Calculated properties

amorphous Hf60Y40 oxide / r2SCAN+rVV10 (remark: a learned potential made the glass) / ρ: 7.819 g/cc / elastic modulus: 124.721 GPa / ⟨CN_cation⟩: 6.367 / mean bond length: 2.185 angstrom / energy of formation from the elements: -3.795 eV atom⁻¹